Simulation summary

At the r²SCAN+U level, MoCs3F7 (P4/mbm) shows a site moments (Mo) of 1.09 μB.
At the r²SCAN+rVV10 level, C16H10CuF6N2O2 (P-1) shows a site moments (Cu) of 0.64 μB.